First-principles data

## Sc3Ni3Al [Cmcm]
r2SCAN meta-GGA results
H2 uptake by weight in the first reaction step: 0.60 %